| formula | symmetry | method | remark | result |
|---|---|---|---|---|
| BaIn2Se4 | Fddd | r²SCAN+rVV10 | - | volume of the unit cell 6996 Å³; number of atoms in the cell 224 |
| Sc4Ag2PdAl | R-3m | PBEsol | - | conventional cell volume (hexagonal axes, 24 atoms) 451.3 Å³; volume per atom 18.80 Å³ |
| KCdTl intermetallic | Pnma, no. 62 | r²SCAN | - | cell volume V 393.6 Å³; number of formula units Z 4; volume per atom 32.80 Å³ |
| C2 Mn1 Na2 O6 | R-3, no. 148 | r²SCAN+U | - | volume of the unit cell (hexagonal axes) 360.7 Å³; number of atoms in the cell 33 |
| Ti4RuFe3 intermetallic | I4/mmm, no. 139 | r²SCAN | - | cell volume V 422.2 Å³; number of atoms in the cell 32 |
| gallium tin sulfide Ga4SnS7 | Pc, no. 7 | SCAN | - | volume of the unit cell (Z = 2) 559.0 Å³ |
| beta-LiGaO2 | - | HSE06 | - | unit cell volume (16 atoms) 173.3 Å³ |
| Bi4Te2Se | R-3m | PBE | - | unit cell volume (hexagonal axes, Z = 3) 733.6 Å³ |
| magnesium copper tin telluride MgCu2SnTe4 | I-42m, no. 121 | WC | - | volume of the unit cell (Z = 2) 475.3 Å³ |
| strontium zirconium selenide SrZrSe2 | P6_3/mmc, no. 194 | PBEsol | - | volume of the unit cell 189.8 Å³; number of formula units Z 2; volume per atom 23.72 Å³ |
| WMo3S5Se3 | Pm | GFN1-xTB (tight binding) | doubtful: it relaxed to a cell whose proportions differ from the given one's by over 8% | unit-cell volume 219.7 Å³; number of atoms in the cell 12 |
| MnZr3N5 | P63/mmc | r²SCAN | - | unit-cell volume (18 atoms) 215.6 Å³ |
| scandium chromium oxide Sc3CrO6 | R-3, no. 148 | MS2 | - | volume of the unit cell (hexagonal axes) 680.4 Å³; number of formula units Z 6 |
| NaNbNCl | P-6m2 | MACE-MPA-0 (machine-learned potential) | - | unit cell volume 115.1 Å³; number of atoms in the cell 8 |
| ZnO | F-43m | PBE+U | - | unit cell volume 99.34 Å³; number of atoms in the cell 8 |
| silver tin selenide AgSn2Se4 | I-4, no. 82 | r²SCAN+rVV10 | - | unit cell volume (14 atoms) 391.7 Å³ |
| CrPt3Zn2 intermetallic | P4/mmm, no. 123 | PBE | - | unit cell volume 87.06 Å³; number of formula units Z 1; volume per atom 14.51 Å³ |
| Ti | R-3m, no. 166 | GFN1-xTB (tight binding) | - | unit cell volume (hexagonal axes, 9 atoms) 164.3 Å³; volume per atom 18.25 Å³ |
| CaPt3B | P4mm | r²SCAN | - | unit-cell volume (Z = 1) 78.55 Å³; volume per atom 15.71 Å³ |
| coloradoite (HgTe) | - | PBEsol | - | volume of the conventional unit cell (8 atoms) 276.8 Å³ |
| TaN | I41md | PBEsol | - | unit cell volume 85.03 Å³; number of atoms in the cell 8 |
| FePd2Ni6 intermetallic | C2/m, no. 12 | PBEsol | - | unit-cell volume 207.5 Å³; number of atoms in the cell 18; volume per atom 11.53 Å³ |
| Cl1 Nb1 O2 | P2_1/m, no. 11 | r²SCAN+D4 | - | unit cell volume (Z = 2) 147.8 Å³ |
| α-CsHF2 | I4/mcm, no. 140 | PBEsol | - | unit cell volume 286.5 Å³; number of atoms in the cell 16 |
| LiSrCa3GaAs4 | Cm | PET-OMat-S (machine-learned potential) | - | volume of the conventional unit cell (20 atoms) 508.5 Å³ |
| Ac1 Cl2 O2 Y1 | Pmma, no. 51 | r²SCAN | - | volume of the conventional unit cell (Z = 2) 234.0 Å³; volume per atom 19.50 Å³ |
| vanadium sulfide V2S5 | P2_1/m, no. 11 | rVV10 | - | unit-cell volume (Z = 2) 291.6 Å³ |
| Bi2 Sb2 Se1 Te5 | Cm, no. 8 | PET-MAD-S 1.6+D3(BJ) (machine-learned potential) | - | unit cell volume 657.2 Å³; number of formula units Z 2 |
| YIn2Ga intermetallic | P4/mmm, no. 123 | r²SCAN | - | volume of the conventional unit cell (4 atoms) 91.28 Å³ |
| N1 O32 P7 Sb8 | Cm, no. 8 | rev-vdW-DF2 | - | unit cell volume 1320 Å³; number of atoms in the cell 96; volume per atom 13.75 Å³ |
| Ba4 Br1 Sb1 Te2 | I4/mmm, no. 139 | PBEsol | - | unit-cell volume 657.1 Å³; number of formula units Z 2 |
| Hg2 Mg2 Se1 Te3 | Pm, no. 6 | PBEsol | - | volume of the conventional unit cell 259.1 Å³; number of formula units Z 1 |